| crystal | symmetry | functional | remark | result |
|---|---|---|---|---|
| TaNF | I4/mmm | r²SCAN | - | net magnetic moment 0.00 μB/formula unit |
| K4Fe2O5 | P21/c | r²SCAN | - | total magnetization 0.00 μB per formula unit |
| KMnSe2 | I-42d | r²SCAN | the magnetic order is undecided | total magnetic moment 4.0 μB/formula unit |
| GeMoO5 | C2/m | r2SCAN+rVV10 | - | net moment 0.00 μB/formula unit |
| HgCdF6 | R-3 | r²SCAN | - | net moment 0.00 μB/formula unit |
| Cs2AgBiCl6 double perovskite | - | vdW-DF3-opt2 | - | net magnetic moment 0.00 μB per formula unit |
| Pb2MnNbO6 | Cm | r2SCAN+U+rVV10 | - | total spin moment 0.00 μB/formula unit |
| VPt2S6 | P-3m1 | OFR2 | another spin order may be lower | magnetic moment 1.13 μB per formula unit |
| DyZnGa | P63mc | r²SCAN | 4f moments left out | magnetic moment per formula unit 0.00 μB |
| BiAuTe | P3m1 | r2SCAN+D4 | - | total magnetic moment per formula unit 0.00 μB |
| Ca2Mn3O8 | C2/m | HSE06 | not the ground state | total spin moment 9.00 μB per formula unit |
| CsIn4As3Se2 | P42/mmc | r2SCAN+rVV10 | - | net magnetic moment 0.00 μB/formula unit |
| TcCoB2 | Pnma | r²SCAN | - | net moment per formula unit 0.00 μB |
| ZnCN2 | Cm | r2SCAN+D4 | - | magnetic moment per formula unit 0.00 μB |
| Ta5Ni4Si4 | I4/m | PBE | - | net magnetic moment 0.00 μB/formula unit |
| NaCaP | F-43m | r2SCANh | - | total spin moment 0.00 μB/formula unit |